Calculated properties

With r²SCAN, we obtain for Ti₄GaSiN₂ (No. 187) a DOS(EF) of 0.47 per eV per atom.